With r2SCAN meta-GGA, we obtain for Pu$_{2}$Rh$_{2}$In (P4/mbm, No. 127) a cohesive energy of 4.61 eV/atom, a DOS at E$_{F}$ of 1.26 per eV per atom, an unrenormalized Sommerfeld coefficient γ$_{0}$ of 14.85 mJ/(mol K²), a ρ$_{calc}$ of 12.61 g cm⁻³ and a spin-orbit-corrected formation energy per atom of -0.683 eV/atom.
Calculations on V$_{2}$PtGe (P4/mmm, No. 123) with r2SCAN meta-GGA yield a cohesive energy of 5.23 eV/atom, a DOS at E$_{F}$ of 0.48 per eV per atom, an unrenormalized Sommerfeld coefficient γ$_{0}$ of 4.52 mJ/(mol K²), a ρ$_{calc}$ of 10.71 g cm⁻³ and a spin-orbit-corrected formation energy per atom of -0.494 eV/atom.
With r2SCAN meta-GGA, we obtain for LiCeNp$_{2}$Se$_{4}$ (P2/m, No. 10) a cohesive energy of 4.91 eV/atom, a DOS at E$_{F}$ of 0.46 per eV per atom, an unrenormalized Sommerfeld coefficient γ$_{0}$ of 8.64 mJ/(mol K²), a ρ$_{calc}$ of 7.50 g cm⁻³ and a spin-orbit-corrected formation energy per atom of -1.805 eV/atom.
In experiments on In (A6, I4/mmm), the density is 7.31 g/cm³ (298 K). In experiments on In (I4/mmm), the cohesive energy is 2.52 eV per atom (0 K) and the Sommerfeld coefficient is 1.672 mJ/(mol K²). With r2SCAN meta-GGA, we obtain for bcc In a cohesive energy of 2.37 eV/atom, a DOS at E$_{F}$ of 0.45 per eV per atom, an unrenormalized Sommerfeld coefficient γ$_{0}$ of 1.06 mJ/(mol K²) and a ρ$_{calc}$ of 7.16 g cm⁻³.
With r2SCAN meta-GGA, we obtain for In12GaBi3 (P4/mmm) a cohesive energy of 2.36 eV/atom, a DOS at E$_{F}$ of 0.48 per eV per atom, an unrenormalized Sommerfeld coefficient γ$_{0}$ of 18.2 mJ/(mol K²), a ρ$_{calc}$ of 7.87 g cm⁻³ and a spin-orbit-corrected formation energy per atom of 0.047 eV/atom.
Calculations on ordered In$_{2.5}$Ga$_{0.5}$Sn (Pbam, No. 55) with r2SCAN meta-GGA yield a cohesive energy of 2.59 eV/atom, a DOS at E$_{F}$ of 0.47 per eV per atom, an unrenormalized Sommerfeld coefficient γ$_{0}$ of 4.40 mJ/(mol K²), a ρ$_{calc}$ of 7.15 g cm⁻³ and a spin-orbit-corrected formation energy per atom of 0.083 eV/atom.
Measurements on V3Sn (cubic, Pm-3n) find a formation enthalpy of -66.9 kJ/mol (298 K). Calculations on V$_{3}$Sn (Cmcm, No. 63) with r2SCAN meta-GGA yield a cohesive energy of 4.43 eV/atom, a DOS at E$_{F}$ of 0.77 per eV per atom, an unrenormalized Sommerfeld coefficient γ$_{0}$ of 7.24 mJ/(mol K²), a ρ$_{calc}$ of 7.28 g cm⁻³ and a spin-orbit-corrected formation energy per atom of -0.115 eV/atom.
Calculations on V$_{4}$Zn$_{5}$ (I4/mmm, No. 139) with r2SCAN meta-GGA yield a cohesive energy of 2.98 eV/atom, a DOS at E$_{F}$ of 0.55 per eV per atom, an unrenormalized Sommerfeld coefficient γ$_{0}$ of 11.70 mJ/(mol K²) and a ρ$_{calc}$ of 7.13 g cm⁻³.
Calculations on Cr$_{3}$FeRh$_{4}$ (I4/mmm, No. 139) with r2SCAN meta-GGA yield a cohesive energy of 4.78 eV/atom, a DOS at E$_{F}$ of 0.94 per eV per atom, an unrenormalized Sommerfeld coefficient γ$_{0}$ of 17.84 mJ/(mol K²) and a ρ$_{calc}$ of 9.65 g cm⁻³.
With r2SCAN meta-GGA, we obtain for Cr$_{5}$Rh$_{6}$Ga (Immm, No. 71) a cohesive energy of 4.66 eV/atom, a DOS at E$_{F}$ of 0.77 per eV per atom, an unrenormalized Sommerfeld coefficient γ$_{0}$ of 21.7 mJ/(mol K²) and a ρ$_{calc}$ of 9.63 g cm⁻³.
Calculations on Nb$_{2}$CrMn$_{3}$ (R$\bar{3}$m, No. 166) with r2SCAN meta-GGA yield a cohesive energy of 4.33 eV/atom, a DOS at E$_{F}$ of 0.84 per eV per atom, an unrenormalized Sommerfeld coefficient γ$_{0}$ of 11.94 mJ/(mol K²) and a ρ$_{calc}$ of 7.87 g cm⁻³.
With r2SCAN meta-GGA, we obtain for ScAuZn (Immm) a cohesive energy of 3.62 eV/atom, a DOS at E$_{F}$ of 0.42 per eV per atom, an unrenormalized Sommerfeld coefficient γ$_{0}$ of 2.94 mJ/(mol K²), a ρ$_{calc}$ of 9.56 g cm⁻³ and a spin-orbit-corrected formation energy per atom of -0.668 eV/atom.
Calculations on In$_{12}$Sn$_{3}$Bi (P4/mmm, No. 123) with r2SCAN meta-GGA yield a cohesive energy of 2.50 eV/atom, a DOS at E$_{F}$ of 0.45 per eV per atom, an unrenormalized Sommerfeld coefficient γ$_{0}$ of 17.0 mJ/(mol K²), a ρ$_{calc}$ of 7.42 g cm⁻³ and a spin-orbit-corrected formation energy per atom of 0.057 eV/atom.
Calculations on ordered Ba$_{0.75}$Ca$_{0.25}$ (P2/m, No. 10) with r2SCAN meta-GGA yield a cohesive energy of 2.04 eV/atom, a DOS at E$_{F}$ of 1.08 per eV per atom, an unrenormalized Sommerfeld coefficient γ$_{0}$ of 2.54 mJ/(mol K²) and a ρ$_{calc}$ of 3.18 g cm⁻³.
With r2SCAN meta-GGA, we obtain for TiCo$_{3}$Zn$_{2}$ (Cmmm, No. 65) a cohesive energy of 3.79 eV/atom, a DOS at E$_{F}$ of 0.29 per eV per atom, an unrenormalized Sommerfeld coefficient γ$_{0}$ of 4.14 mJ/(mol K²) and a ρ$_{calc}$ of 8.09 g cm⁻³.
With r2SCAN meta-GGA, we obtain for In7Ga3Sn2 (P2/m) a cohesive energy of 2.57 eV/atom, a DOS at E$_{F}$ of 0.42 per eV per atom, an unrenormalized Sommerfeld coefficient γ$_{0}$ of 12.0 mJ/(mol K²), a ρ$_{calc}$ of 6.47 g cm⁻³ and a spin-orbit-corrected formation energy per atom of 0.080 eV/atom.
With r2SCAN meta-GGA, we obtain for YMn4P2 (P42/mnm, #136) a cohesive energy of 4.15 eV/atom, a DOS at E$_{F}$ of 0.63 per eV per atom, an unrenormalized Sommerfeld coefficient γ$_{0}$ of 10.29 mJ/(mol K²) and a ρ$_{calc}$ of 6.03 g cm⁻³.
Experiment gives BiSb (R-3m) a density of 8.392 g/cm³ (284.15 K, specific gravity of Bi-Sb alloy). With r²SCAN+rVV10, we obtain for BiSb (P2/m, No. 10) a cohesive energy of 2.67 eV/atom, a DOS at E$_{F}$ of 0.08 per eV per atom, an unrenormalized Sommerfeld coefficient γ$_{0}$ of 0.36 mJ/(mol K²), a ρ$_{calc}$ of 8.21 g cm⁻³ and a spin-orbit-corrected formation energy per atom of 0.017 eV/atom.
With r2SCAN meta-GGA, we obtain for NpNi$_{2}$Ge$_{2}$ (I4/mmm, No. 139) a cohesive energy of 4.86 eV/atom, a DOS at E$_{F}$ of 0.73 per eV per atom, an unrenormalized Sommerfeld coefficient γ$_{0}$ of 8.55 mJ/(mol K²), a ρ$_{calc}$ of 10.28 g cm⁻³ and a spin-orbit-corrected formation energy per atom of -0.557 eV/atom.
Experimentally, Hg (solid, R-3m) has a density of 14.26 g/cm³ (solid). Experimentally, Hg (α (trigonal), R-3m) has a Sommerfeld coefficient of 1.81 mJ/(mol K²). Experimentally, Hg (α, rhombohedral, R-3m) has a cohesive energy of 0.67 eV per atom. With r2SCAN meta-GGA, we obtain for Hg (P6/mmm, No. 191) a cohesive energy of 0.47 eV/atom, a DOS at E$_{F}$ of 0.15 per eV per atom, an unrenormalized Sommerfeld coefficient γ$_{0}$ of 0.36 mJ/(mol K²), a ρ$_{calc}$ of 12.31 g cm⁻³ and a spin-orbit-corrected formation energy per atom of 0.027 eV/atom.
Calculations on Sr2Ca (Cmcm) with r2SCAN meta-GGA yield a cohesive energy of 1.90 eV/atom, a DOS at E$_{F}$ of 0.44 per eV per atom, an unrenormalized Sommerfeld coefficient γ$_{0}$ of 3.15 mJ/(mol K²) and a ρ$_{calc}$ of 2.30 g cm⁻³.
Calculations on YSbTe (I4/mmm) with r²SCAN+rVV10 yield a cohesive energy of 4.50 eV/atom, a DOS at E$_{F}$ of 0.13 per eV per atom, an unrenormalized Sommerfeld coefficient γ$_{0}$ of 0.96 mJ/(mol K²), a ρ$_{calc}$ of 6.67 g cm⁻³ and a spin-orbit-corrected formation energy per atom of -1.283 eV/atom.
With r²SCAN+rVV10, we obtain for BiAs (R3m, No. 160) a cohesive energy of 2.85 eV/atom, a DOS at E$_{F}$ of 0.02 per eV per atom, an unrenormalized Sommerfeld coefficient γ$_{0}$ of 0.10 mJ/(mol K²) and a ρ$_{calc}$ of 8.46 g cm⁻³.
Calculations on In$_{12}$Ga$_{6}$Bi (P$\bar{1}$, No. 2) with r2SCAN meta-GGA yield a cohesive energy of 2.49 eV/atom, a DOS at E$_{F}$ of 0.40 per eV per atom, an unrenormalized Sommerfeld coefficient γ$_{0}$ of 18.1 mJ/(mol K²), a ρ$_{calc}$ of 6.94 g cm⁻³ and a spin-orbit-corrected formation energy per atom of 0.042 eV/atom.